DFT results

Mn2Fe (space group I4/mmm), (103) surface
functional: r2SCAN
remark: on (103), next to Mn
kinetic barrier to dissociation of surface-bound N2 with the r2SCAN meta-GGA: 1.63 eV
r2SCAN N2(g) dissociative chemisorption barrier: 0.47 eV
r2SCAN dissociative adsorption energy of N2 (adjacent fragments): -1.07 eV
transition-state energy ETS for dissociative adsorption of N2 (r²SCAN): 0.47 eV